Computed values

## RbW3 (space group Fm-3m)
PW91 results
cell volume V: 298.8 Å³
number of atoms in the cell: 16
volume per atom: 18.67 Å³

## strontium chromium oxide (Sr2CrO4) (space group Fmmm)
PBEsol results
remark: not the ground state; doubtful: it relaxed to a cell whose proportions differ from the given one's by over 8%
cell volume V: 354.1 Å³
number of formula units Z: 4
volume per atom: 12.65 Å³

## W-Al compound W2Al (space group P-3m1)
r2SCAN results
cell volume V: 46.47 Å³
number of formula units Z: 1

## Mg-Ni-Ir compound MgNiIr (space group Imma)
r2SCAN results
cell volume V: 173.4 Å³
number of atoms in the cell: 12